{"formula": "Nb2Fe3Cu", "sg": "P63/mmc", "xc": "r2SCAN", "unit cell volume (12 atoms) [Å³]": 161.8}
{"formula": "ZnInSiN3", "sg": "Cc", "xc": "r2SCAN", "unit cell volume [Å³]": 284.3, "number of formula units Z": 4}
{"formula": "Ca4GdSe5", "sg": "I4/m", "xc": "r2SCAN", "unit cell volume (20 atoms) [Å³]": 513.2}
{"formula": "Ba2InAlTe5", "sg": "Cmc21", "xc": "r2SCAN+rVV10", "volume of the unit cell [Å³]": 1267, "number of atoms in the cell": 36, "volume per atom [Å³]": 35.19}
{"formula": "CsH2I", "sg": "Pmmn", "xc": "r2SCAN+D4", "cell volume V (Z = 2) [Å³]": 248.1, "volume per atom [Å³]": 31.02}
{"formula": "MnFe2IrO6", "sg": "P-1", "xc": "r2SCAN+U", "cell volume V [Å³]": 427.6, "number of atoms in the cell": 40, "volume per atom [Å³]": 10.69}
{"formula": "Al4SeS3Cl4", "sg": "P3m1", "xc": "r2SCAN+D3(BJ)", "unit cell volume [Å³]": 284.8, "number of atoms in the cell": 12}
{"formula": "CdZnSi2O6", "sg": "R3", "xc": "MACE-MPA-0 (machine-learned potential)", "cell volume (hexagonal axes) [Å³]": 321.5, "number of formula units Z": 3}
{"formula": "Li3TiB4H", "sg": "P-6m2", "xc": "r2SCAN", "volume of the unit cell [Å³]": 93.33, "number of atoms in the cell": 9}
{"formula": "ordered La2Sc2Se0.5S0.5", "sg": "C2/m", "xc": "PBEsol", "unit-cell volume [Å³]": 526.6, "number of atoms in the cell": 20, "volume per atom [Å³]": 26.33}
{"formula": "Y3AgSnSe7", "sg": "P6_3", "xc": "r2SCAN", "unit cell volume (Z = 2) [Å³]": 594.0, "volume per atom [Å³]": 24.75}
{"formula": "SrPtGe2", "sg": "R-3m", "xc": "r2SCAN", "cell volume (hexagonal axes, Z = 3) [Å³]": 262.1}